Computed values

Calculations on RbSrErBr6 (P-31c, #163) with r²SCAN+rVV10 shifted to the HSE06 gap (remark: 4f levels left out) yield an E_onset (direct absorption, α = 1/μm) of 6.00 eV, a calculated onset energy in excess of the band gap E_g of 0.02 eV, an E_onset (direct absorption, α = 10/μm) of 6.06 eV, a direct contribution to the absorption coefficient at 589 nm of 0.00 per μm and a limiting efficiency of a 0.5-micrometre-thick solar cell based on the direct absorption spectrum of 0.0 %.
Calculations on GdErO2Se (P3m1, #156) with r²SCAN shifted to the HSE06 gap (remark: 4f levels left out) yield an E_onset (direct absorption, α = 1/μm) of 3.89 eV, a calculated onset energy in excess of the band gap E_g of 0.70 eV, an E_onset (direct absorption, α = 10/μm) of 4.57 eV, a direct contribution to the absorption coefficient at 589 nm of 0.00 per μm and a limiting efficiency of a 0.5-micrometre-thick solar cell based on the direct absorption spectrum of 0.4 %.
With r²SCAN shifted to the HSE06 gap, we obtain for Pb3(SeO3)2I2 (C2/c) an E_onset (direct absorption, α = 1/μm) of 3.79 eV, a calculated onset energy in excess of the band gap E_g of 0.12 eV, an E_onset (direct absorption, α = 10/μm) of 4.02 eV, a direct contribution to the absorption coefficient at 589 nm of 0.00 per μm and a limiting efficiency of a 0.5-micrometre-thick solar cell based on the direct absorption spectrum of 0.4 %.
Calculations on Bi5FeTi3O15 (Cm, #8) with r²SCAN+U shifted to the HSE06 gap yield an E_onset (direct absorption, α = 1/μm) of 4.08 eV, a calculated onset energy in excess of the band gap E_g of 0.47 eV, an E_onset (direct absorption, α = 10/μm) of 4.76 eV, a direct contribution to the absorption coefficient at 589 nm of 0.00 per μm and a limiting efficiency of a 0.5-micrometre-thick solar cell based on the direct absorption spectrum of 0.1 %.
Calculations on K2Ca(SO4)2 (R-3m, #166) with r²SCAN shifted to the HSE06 gap yield an E_onset (direct absorption, α = 1/μm) of 8.23 eV, a calculated onset energy in excess of the band gap E_g of 0.30 eV, an E_onset (direct absorption, α = 10/μm) of 8.71 eV, a direct contribution to the absorption coefficient at 589 nm of 0.00 per μm and a limiting efficiency of a 0.5-micrometre-thick solar cell based on the direct absorption spectrum of 0.0 %.
With r²SCAN+rVV10 shifted to the HSE06 gap, we obtain for ZnN6O14 (Fdd2, #43) an E_onset (direct absorption, α = 1/μm) of 3.10 eV, a calculated onset energy in excess of the band gap E_g of 0.01 eV, an E_onset (direct absorption, α = 10/μm) of 3.13 eV, a direct contribution to the absorption coefficient at 589 nm of 0.00 per μm and a limiting efficiency of a 0.5-micrometre-thick solar cell based on the direct absorption spectrum of 3.2 %.
With r²SCAN+rVV10 shifted to the HSE06 gap, we obtain for CsDyMgCl6 (P312, #149) (remark: 4f levels left out) an E_onset (direct absorption, α = 1/μm) of 6.79 eV, a calculated onset energy in excess of the band gap E_g of 0.03 eV, an E_onset (direct absorption, α = 10/μm) of 6.91 eV, a direct contribution to the absorption coefficient at 589 nm of 0.00 per μm and a limiting efficiency of a 0.5-micrometre-thick solar cell based on the direct absorption spectrum of 0.0 %.
With r²SCAN shifted to the HSE06 gap, we obtain for CdScO(AsO4) (C2/c) an E_onset (direct absorption, α = 1/μm) of 3.97 eV, a calculated onset energy in excess of the band gap E_g of 0.17 eV, an E_onset (direct absorption, α = 10/μm) of 5.73 eV, a direct contribution to the absorption coefficient at 589 nm of 0.00 per μm and a limiting efficiency of a 0.5-micrometre-thick solar cell based on the direct absorption spectrum of 0.1 %.
Calculations on RbAg2Zn2Br7 (R32, #155) with r²SCAN+rVV10 shifted to the HSE06 gap yield an E_onset (direct absorption, α = 1/μm) of 4.01 eV, a calculated onset energy in excess of the band gap E_g of 0.03 eV, an E_onset (direct absorption, α = 10/μm) of 4.91 eV, a direct contribution to the absorption coefficient at 589 nm of 0.00 per μm and a limiting efficiency of a 0.5-micrometre-thick solar cell based on the direct absorption spectrum of 0.0 %.
With r²SCAN shifted to the HSE06 gap, we obtain for Sr3SnBr4F4 (P4mm, #99) an E_onset (direct absorption, α = 1/μm) of 4.30 eV, a calculated onset energy in excess of the band gap E_g of 0.51 eV, an E_onset (direct absorption, α = 10/μm) of 4.74 eV, a direct contribution to the absorption coefficient at 589 nm of 0.00 per μm and a limiting efficiency of a 0.5-micrometre-thick solar cell based on the direct absorption spectrum of 0.0 %.
Calculations on BiZnF5 (C2/c, #15) with r²SCAN shifted to the HSE06 gap yield an E_onset (direct absorption, α = 1/μm) of 5.52 eV, a calculated onset energy in excess of the band gap E_g of 0.11 eV, an E_onset (direct absorption, α = 10/μm) of 5.73 eV, a direct contribution to the absorption coefficient at 589 nm of 0.00 per μm and a limiting efficiency of a 0.5-micrometre-thick solar cell based on the direct absorption spectrum of 0.0 %.
Calculations on CsKCoCl4 (P2_1/m, #11) with r²SCAN+U+rVV10 shifted to the HSE06 gap yield an E_onset (direct absorption, α = 1/μm) of 4.68 eV, a calculated onset energy in excess of the band gap E_g of 0.02 eV, an E_onset (direct absorption, α = 10/μm) of 4.87 eV, a direct contribution to the absorption coefficient at 589 nm of 0.00 per μm and a limiting efficiency of a 0.5-micrometre-thick solar cell based on the direct absorption spectrum of 0.0 %.
With r²SCAN+rVV10 shifted to the HSE06 gap, we obtain for (C4H10N2)(C6H6O2) (P-1) an E_onset (direct absorption, α = 1/μm) of 4.18 eV, a calculated onset energy in excess of the band gap E_g of 0.03 eV, an E_onset (direct absorption, α = 10/μm) of 4.19 eV, a direct contribution to the absorption coefficient at 589 nm of 0.00 per μm and a limiting efficiency of a 0.5-micrometre-thick solar cell based on the direct absorption spectrum of 0.0 %.
Calculations on Tl2(HF2)2F (P-1, #2) with r²SCAN shifted to the HSE06 gap yield an E_onset (direct absorption, α = 1/μm) of 3.80 eV, a calculated onset energy in excess of the band gap E_g of 0.26 eV, an E_onset (direct absorption, α = 10/μm) of 3.81 eV, a direct contribution to the absorption coefficient at 589 nm of 0.00 per μm and a limiting efficiency of a 0.5-micrometre-thick solar cell based on the direct absorption spectrum of 0.2 %.
Calculations on HgGe(PO4)2 (C2/m) with r²SCAN shifted to the HSE06 gap yield an E_onset (direct absorption, α = 1/μm) of 5.82 eV, a calculated onset energy in excess of the band gap E_g of 1.37 eV, an E_onset (direct absorption, α = 10/μm) of 6.49 eV, a direct contribution to the absorption coefficient at 589 nm of 0.00 per μm and a limiting efficiency of a 0.5-micrometre-thick solar cell based on the direct absorption spectrum of 0.0 %.
With r²SCAN shifted to the HSE06 gap, we obtain for BaGa2TeO6 (C2/c) an E_onset (direct absorption, α = 1/μm) of 4.47 eV, a calculated onset energy in excess of the band gap E_g of 0.03 eV, an E_onset (direct absorption, α = 10/μm) of 4.78 eV, a direct contribution to the absorption coefficient at 589 nm of 0.00 per μm and a limiting efficiency of a 0.5-micrometre-thick solar cell based on the direct absorption spectrum of 0.0 %.
Calculations on K2HfBr2Cl4 (C2/m) with r²SCAN+rVV10 shifted to the HSE06 gap yield an E_onset (direct absorption, α = 1/μm) of 5.08 eV, a calculated onset energy in excess of the band gap E_g of 0.03 eV, an E_onset (direct absorption, α = 10/μm) of 5.18 eV, a direct contribution to the absorption coefficient at 589 nm of 0.00 per μm and a limiting efficiency of a 0.5-micrometre-thick solar cell based on the direct absorption spectrum of 0.0 %.